Computed values

| formula | space group | case | method | remark | result |
|---|---|---|---|---|---|
| In(101) on TaN(110) (rock salt structure) | - | - | r2SCAN+rVV10 | - | interlayer distance at the interface 2.21 Å |
| C16H38I2N4O2 | P-1 | - | r2SCAN+rVV10 | - | 45 component of the elastic stiffness tensor in Voigt notation -1.3 GPa; 46 component of the elastic stiffness tensor in Voigt notation -0.7 GPa; 56 component of the elastic stiffness tensor in Voigt notation 0.8 GPa |
| AgAuCu3In | P-3m1 | P-3m1 order with 0% unlike pairs | OFR2 | - | density of states within about 0.4 eV of the Fermi energy 0.299 states/eV per atom |
| tetragonal ordered SrS0.25Se0.75 | #123 | - | PBEsol | - | static dielectric constant κ 12 |
| cubic AgNi4Mg | #216 | - | r2SCAN | - | μ_0M_s 0.26 T; Fermi-level spin polarization -37 % |
| amorphous lanthanum titanium tantalum tungsten oxide (La0.31Ti0.3Ta0.28W0.11O2.095) | - | - | r2SCAN+rVV10 | a learned potential made the glass | density ρ 6.305 g/cm³; Young's modulus E 88.136 GPa; mean number of nearest neighbours around a cation 6.296; mean bond distance 2.164 Å; formation energy per atom -3.271 eV per atom |
| SnGePAs | R3m | on the lattice of ZnGePAs | N12 | - | density of states within about 0.2 eV of the Fermi energy 0.635 states/eV per atom; average v_F 6.676 10⁵ m/s |
| monoclinic V4Ba12O19 | #12 | - | r2SCAN | the magnetic order is undecided | maximum local moment m_max 0.85 μB; μ_0M_s 0.07 T; abs(P(E_F)) 100 %; ferromagnetic stabilization energy relative to the lowest competing magnetic order 1 meV per magnetic atom |
| tetragonal CaSc2CSn | #123 | - | LAK | - | E_f -0.6 eV per atom |
| NaMnS2 | Pmn21 | - | r2SCAN | - | net magnetic moment μ 0.0 μ_B/atom |
| a-ZrSiO4 | - | Cl_i center | HSE06 | this method missed its lab check; a learned potential made the glass | site-to-site standard deviation of the vertical transition level (0 → -1) relative to the valence band maximum 0.39 eV |
| orthorhombic La2Te2S | #36 | - | r2SCAN+rVV10 | - | volume per atom 33 Å³ per atom |